Calculated properties

When Li$_5$HfNAs$_2$ (P4/mmm) is calculated with TPSS, the volume of the unit cell is 135.6 Å³ and the number of formula units Z is 1.

We ran optB88-vdW on TiWRu$_4$Al$_2$ (P4/mmm) and found that its volume of the unit cell is 113.5 Å³ and its number of atoms in the cell is 8.